{"compound": "YMg2Sn2", "space_group": "P4/mmm", "method": "r2SCAN", "distance to the convex hull [meV per atom]": 146, "cohesive energy of the solid [eV/atom]": 3.17, "DOS at the Fermi level [per eV per atom]": 0.35, "γ_band [mJ/(mol K²)]": 4.15, "ρ [g/cm^3]": 4.93, "formation energy per atom including spin-orbit coupling [eV/atom]": -0.358}
{"compound": "D1a MoNi4", "method": "r2SCAN", "distance to the convex hull [meV per atom]": 6, "cohesive energy of the solid [eV/atom]": 4.89, "DOS at the Fermi level [per eV per atom]": 1.06, "γ_band [mJ/(mol K²)]": 12.55, "ρ [g/cm^3]": 9.70}
{"compound": "CuNiMnSe3", "space_group": "P21/m", "method": "r2SCAN+rVV10", "distance to the convex hull [meV per atom]": 101, "cohesive energy of the solid [eV/atom]": 3.84, "DOS at the Fermi level [per eV per atom]": 0.45, "γ_band [mJ/(mol K²)]": 6.36, "ρ [g/cm^3]": 5.99}
{"compound": "FePd12Sb3", "space_group": "P4/mmm", "method": "r2SCAN", "distance to the convex hull [meV per atom]": 46, "cohesive energy of the solid [eV/atom]": 4.16, "DOS at the Fermi level [per eV per atom]": 0.45, "γ_band [mJ/(mol K²)]": 16.8, "ρ [g/cm^3]": 11.16, "formation energy per atom including spin-orbit coupling [eV/atom]": -0.308}
{"compound": "SrSn3Se4", "space_group": "Cmmm", "method": "r2SCAN+rVV10", "distance to the convex hull [meV per atom]": 63, "cohesive energy of the solid [eV/atom]": 3.79, "DOS at the Fermi level [per eV per atom]": 0.002, "γ_band [mJ/(mol K²)]": 0.040, "ρ [g/cm^3]": 5.63, "formation energy per atom including spin-orbit coupling [eV/atom]": -0.884}
{"compound": "ZrPt2Cu", "space_group": "P4/mmm", "method": "r2SCAN", "distance to the convex hull [meV per atom]": 58, "cohesive energy of the solid [eV/atom]": 6.08, "DOS at the Fermi level [per eV per atom]": 0.25, "γ_band [mJ/(mol K²)]": 2.40, "ρ [g/cm^3]": 14.1, "formation energy per atom including spin-orbit coupling [eV/atom]": -0.816}
{"compound": "Ti4Al", "space_group": "Imma", "method": "r2SCAN", "distance to the convex hull [meV per atom]": 47, "cohesive energy of the solid [eV/atom]": 4.66, "DOS at the Fermi level [per eV per atom]": 0.64, "γ_band [mJ/(mol K²)]": 7.50, "ρ [g/cm^3]": 4.31}
{"compound": "Hf6AlP2", "space_group": "P-62m", "method": "r2SCAN", "distance to the convex hull [meV per atom]": 84, "cohesive energy of the solid [eV/atom]": 6.17, "DOS at the Fermi level [per eV per atom]": 0.23, "γ_band [mJ/(mol K²)]": 4.86, "ρ [g/cm^3]": 11.47, "formation energy per atom including spin-orbit coupling [eV/atom]": -0.775}
{"compound": "Ag5Au6In", "space_group": "Immm", "method": "r2SCAN", "distance to the convex hull [meV per atom]": 13, "cohesive energy of the solid [eV/atom]": 3.21, "DOS at the Fermi level [per eV per atom]": 0.28, "γ_band [mJ/(mol K²)]": 8.0, "ρ [g/cm^3]": 14.36, "formation energy per atom including spin-orbit coupling [eV/atom]": -0.097}
{"compound": "La2RhAu3Ge4", "space_group": "P-4m2", "method": "r2SCAN", "distance to the convex hull [meV per atom]": 59, "cohesive energy of the solid [eV/atom]": 4.58, "DOS at the Fermi level [per eV per atom]": 0.54, "γ_band [mJ/(mol K²)]": 12.7, "ρ [g/cm^3]": 10.24, "formation energy per atom including spin-orbit coupling [eV/atom]": -0.697}
{"compound": "La3Pd6Cu2", "space_group": "Im-3m", "method": "r2SCAN", "distance to the convex hull [meV per atom]": 54, "cohesive energy of the solid [eV/atom]": 4.68, "DOS at the Fermi level [per eV per atom]": 0.28, "γ_band [mJ/(mol K²)]": 7.3, "ρ [g/cm^3]": 8.91}
{"compound": "La6PdAu2", "space_group": "P21/c", "method": "r2SCAN", "distance to the convex hull [meV per atom]": 70, "cohesive energy of the solid [eV/atom]": 4.38, "DOS at the Fermi level [per eV per atom]": 1.04, "γ_band [mJ/(mol K²)]": 21.96, "ρ [g/cm^3]": 7.58, "formation energy per atom including spin-orbit coupling [eV/atom]": -0.562}